Simulation summary

[r2SCAN] Fe-Ni-Rh compound Fe₂NiRh [P4/mmm]: conventional cell volume (4 atoms) = 49.88 Å³
[PBEsol] niobium manganese chromium boride (Nb₄MnCrB₄) [P4/m]: unit-cell volume (Z = 1) = 111.1 Å³
[HSE06+D3] gallium aluminum indium selenide (Ga₂AlInSe₆) [Cm]: volume of the conventional unit cell = 488.7 Å³, number of formula units Z = 2, volume per atom = 24.44 Å³
[EDIP (force field)] 14H-silicon carbide [P3m1]: unit-cell volume = 290.6 Å³, number of atoms in the cell = 28, volume per atom = 10.38 Å³
[PBEsol] Fe3Ir5CoNi [Pm]: conventional cell volume = 123.8 Å³, number of formula units Z = 1
[LDA] La-Ga compound LaGa₂ [P6/mmm]: volume of the conventional unit cell (Z = 1) = 67.67 Å³
[PBEsol] Heusler SnTiRu₂: volume of the conventional unit cell = 240.9 Å³, number of formula units Z = 4
[r2SCAN] Cd3Hg2Se5 [R3m]: cell volume (hexagonal axes, 30 atoms) = 876.5 Å³
[PET-OMAD-S (machine-learned potential)] molybdenum tin carbide (Mo₂SnC) [P6̄m2]: unit cell volume = 56.67 Å³, number of formula units Z = 1, volume per atom = 14.17 Å³
[PET-OMat-S (machine-learned potential)] Zr₃GeSi₂N₈ [Pm]: unit-cell volume = 199.0 Å³, number of atoms in the cell = 14
[r2SCAN] aluminum carbide (Al₃C₂) [P3̄m1]: volume of the unit cell = 958.4 Å³, number of formula units Z = 16
[r2SCAN+rVV10] cesium calcium fluoride (Cs₂CaF₄) [I4/mmm]: unit-cell volume = 292.9 Å³, number of atoms in the cell = 14
[r2SCAN] tantalum copper germanide (Ta₄CuGe) [I422]: cell volume V = 195.4 Å³, number of formula units Z = 2, volume per atom = 16.28 Å³
[LDA] NbRuCN [P6̄m2]: volume of the conventional unit cell = 47.24 Å³, number of formula units Z = 1
[PET-OMAD-S (machine-learned potential)] Hf3CN2 [I4/mmm]: cell volume V (12 atoms) = 139.8 Å³
[BLYP] gold selenide (AuSe₂) [P6₃/mmc]: unit cell volume = 163.4 Å³, number of formula units Z = 2
[rSCAN] molybdenum iron iridium germanide (MoFeIrGe) [F4̄3m] (remark: not the ground state): unit cell volume = 221.7 Å³, number of atoms in the cell = 16
[HSE06] GaB₂P₂Sb [P3m1]: conventional cell volume (Z = 1) = 99.33 Å³
[PBEsol] Na3Co3GeO8 [P2/m]: cell volume V (15 atoms) = 150.3 Å³, volume per atom = 10.02 Å³
[PET-OMat-S (machine-learned potential)] magnesium zinc oxide (Mg₂ZnO₃) [P4/nmm]: conventional cell volume (12 atoms) = 118.1 Å³
[r2SCAN+D3] Bi₂Te₂BrCl [Pm]: conventional cell volume (6 atoms) = 205.6 Å³
[r2SCAN] W-Ru-Ti compound W₃Ru₄Ti [I4/mmm]: volume of the conventional unit cell (16 atoms) = 236.4 Å³
[r2SCAN] Hg₂Zn₂SSeTe₂ [Pmm2]: unit cell volume (8 atoms) = 223.5 Å³, volume per atom = 27.94 Å³
[HSE06] merwinite (tricalcium magnesium disilicate): unit cell volume (56 atoms) = 659.1 Å³